monoclinic Li2ScNpTe4 in P2/m, no. 10, 237Np Mössbauer spectrum by r2SCAN+rVV10 -> isomer shift against NpAl2 (Np) 22 mm/s
monoclinic LiNpMo2O8 in C2, no. 5, 237Np Mössbauer spectrum by DFT (r2SCAN) -> isomer shift against NpAl2 (Np) 27 mm/s
monoclinic Tl2CaNpS4 in P2/m, no. 10, 237Np Mössbauer spectrum by r2SCAN+rVV10 -> isomer shift against NpAl2 (Np) -3 mm/s
orthorhombic BaNiNpSe3 in Cmcm, no. 63, 237Np Mössbauer spectrum by r2SCAN+rVV10 -> isomer shift against NpAl2 (Np) 17 mm/s
monoclinic K3LaNp2Te6 in C2/m, no. 12, 237Np Mössbauer spectrum by r2SCAN+rVV10 -> isomer shift against NpAl2 (Np) 24 mm/s
rhombohedral AgMg2NpO6 in R3, no. 146, 237Np Mössbauer spectrum by DFT (r2SCAN) -> isomer shift against NpAl2 (Np) -78 mm/s
monoclinic K2NaNpCl6 in P21/c, no. 14, 237Np Mössbauer spectrum by DFT (r2SCAN) -> isomer shift against NpAl2 (Np) 29 mm/s
monoclinic CsInNpSe3 in P21/m, no. 11, 237Np Mössbauer spectrum by r2SCAN+rVV10 -> isomer shift against NpAl2 (Np) 12 mm/s